| Formula | Symmetry | Functional | Remark | Result |
|---|---|---|---|---|
| Hf2NiAl | Pmm2 | HISS | - | cell volume (Z = 1) 69.97 Å³ |
| LiFeCl4 | I-4 | HISS | doubtful: it relaxed to a cell whose proportions differ from the given one's by over 8% | unit cell volume 360.4 Å³; number of atoms in the cell 12 |
| DyCuZnGa2 | I4mm | PBEsol | - | cell volume (10 atoms) 169.7 Å³ |
| AgAuBr4 | P-42c | r2SCAN+rVV10 | - | unit cell volume (12 atoms) 368.0 Å³ |
| LaYScAlO6 | R3 | PBE | - | unit cell volume (hexagonal axes, 30 atoms) 361.2 Å³; volume per atom 12.04 Å³ |
| rock-salt PbTe | Fm-3m | CHGNet 0.3.0 (machine-learned potential) | - | unit cell volume (8 atoms) 284.2 Å³ |
| Ga2Te11(NH2)2 | P1 | r2SCAN+rVV10 | - | volume of the unit cell (19 atoms) 482.4 Å³ |
| Rb2LaPd5As2 | Cmcm | r2SCAN | - | conventional cell volume 939.6 Å³; number of formula units Z 4 |